monoclinic indium uranium iodide InUI6 (C2/m, No. 12)
functional: r²SCAN+rVV10
degree of spin polarization of the current: 91 %

monoclinic sodium manganese titanium sulfide NaMnTiS4 (P2/m, No. 10)
functional: r2SCAN
degree of spin polarization of the current: 100 %

rhombohedral francium cobalt bromide Fr3Co2Br8 (R-3m, No. 166)
functional: r²SCAN+U+rVV10
degree of spin polarization of the current: 100 %